{"compound": "Tl4CdHgSi2Se8", "space_group": "P-42m", "method": "PET-OMat-S (machine-learned potential)", "unit cell volume [Å³]": 458.8, "number of formula units Z": 1}
{"compound": "NiPd", "space_group": "P-6m2", "method": "EAM (force field)", "unit cell volume [Å³]": 26.54, "number of atoms in the cell": 2}
{"compound": "BiGaO3", "space_group": "Pcca", "method": "MACE-MPA-0+D3(BJ) (machine-learned potential)", "unit cell volume [Å³]": 281.5, "number of atoms in the cell": 20}
{"compound": "CrAsO4", "space_group": "I41md", "method": "DFT-PBE", "unit cell volume [Å³]": 238.1, "number of atoms in the cell": 24}
{"compound": "NbW", "space_group": "Cmmm", "method": "DFT-PBEsol", "unit cell volume (4 atoms) [Å³]": 65.70, "volume per atom [Å³]": 16.42}
{"compound": "TiZr4", "space_group": "R-3m", "method": "PET-OMat-S (machine-learned potential)", "unit cell volume (hexagonal axes) [Å³]": 326.6, "number of formula units Z": 3}
{"compound": "BiSnTe3", "space_group": "P-31m", "method": "r²SCAN+rVV10", "unit cell volume [Å³]": 361.4, "number of formula units Z": 2}
{"compound": "SbAs3Te6", "space_group": "Cm", "method": "r²SCAN+D4", "unit cell volume (20 atoms) [Å³]": 614.2}
{"compound": "M'-YTaO4", "method": "DFT-PBEsol", "unit cell volume [Å³]": 145.1, "number of atoms in the cell": 12}
{"compound": "LaScOs", "space_group": "P4/nmm", "method": "rSCAN", "unit cell volume (Z = 2) [Å³]": 140.3}
{"compound": "CaIr2O5", "space_group": "P4/mmm", "method": "DFT-r2SCAN", "unit cell volume [Å³]": 97.04, "number of formula units Z": 1}
{"compound": "Fe2Pt3Ni", "space_group": "P4/mmm", "method": "DFT-r2SCAN", "unit cell volume [Å³]": 81.84, "number of formula units Z": 1}
{"compound": "PbV4O9", "space_group": "P4/n", "method": "r²SCAN+U", "unit cell volume [Å³]": 368.5, "number of formula units Z": 2}
{"compound": "CsRbNbVN4", "space_group": "F-43m", "method": "HSEsol", "unit cell volume (32 atoms) [Å³]": 611.1}
{"compound": "ilmenite NiTiO3", "space_group": "R-3", "method": "DFT-PBEsol", "remark": "not the ground state", "unit cell volume (hexagonal axes) [Å³]": 293.7, "number of formula units Z": 6}
{"compound": "CaGeTe2", "space_group": "R-3m", "method": "DFT-HSE06", "unit cell volume (hexagonal axes, 12 atoms) [Å³]": 356.3, "volume per atom [Å³]": 29.69}
{"compound": "LiTl2MgCl5", "space_group": "Cmc21", "method": "r²SCAN+rVV10", "unit cell volume (Z = 4) [Å³]": 906.5, "volume per atom [Å³]": 25.18}
{"compound": "PbBrCl", "space_group": "Pnma", "method": "DFT-r2SCAN", "unit cell volume (12 atoms) [Å³]": 336.7}
{"compound": "cubic SrTiO3", "space_group": "Pm-3m", "method": "revPBE", "unit cell volume (5 atoms) [Å³]": 62.40}
{"compound": "PdAu2In4", "space_group": "R-3m", "method": "DFT-PBEsol", "unit cell volume (hexagonal axes) [Å³]": 459.9, "number of atoms in the cell": 21}
{"compound": "HfNi5As", "space_group": "P4/mmm", "method": "DFT-PBEsol", "unit cell volume (Z = 1) [Å³]": 89.22}
{"compound": "VMoO5", "space_group": "I4mm", "method": "CHGNet 0.3.0 (machine-learned potential)", "unit cell volume (Z = 2) [Å³]": 242.4}
{"compound": "CdPd6Au", "space_group": "P4/mmm", "method": "DFT-PBEsol", "unit cell volume [Å³]": 122.4, "number of formula units Z": 1}
{"compound": "MnCuTi2O6", "space_group": "R3", "method": "PET-OMat-S (machine-learned potential)", "unit cell volume (hexagonal axes, Z = 3) [Å³]": 324.1}